Calculations on NaCeP4O12 (space group P21/c, no. 14) with r2SCAN+U yield a volume of the unit cell (Z = 4) of 957.6 Å³ and a volume per atom of 13.30 Å³. With r²SCAN, we obtain for Mn2VO6 (space group P42/mnm, no. 136) a volume of the unit cell (Z = 2) of 168.7 Å³. With PBEsol, we obtain for ScBiAl2O6 (space group P-3m1, no. 164) a volume of the unit cell (Z = 1) of 114.9 Å³. With PBE+D2, we obtain for fluorite-type SrCl2 (space group Fm-3m) a volume of the unit cell of 350.0 Å³, a number of formula units Z of 4 and a volume per atom of 29.17 Å³. With vdW-DF2, we obtain for Na3TaS2Se2 (space group Fmm2, no. 42) a volume of the unit cell (32 atoms) of 846.4 Å³. Calculations on Na2HgS2 (space group Pnnm, no. 58) with r2SCAN+rVV10 yield a volume of the unit cell (10 atoms) of 244.8 Å³. With r²SCAN, we obtain for L12 Ni3Pt (space group Pm-3m) a volume of the unit cell (Z = 1) of 47.56 Å³. With MEAM (force field), we obtain for hcp cobalt metal a volume of the unit cell of 22.10 Å³, a number of atoms in the cell of 2 and a volume per atom of 11.05 Å³.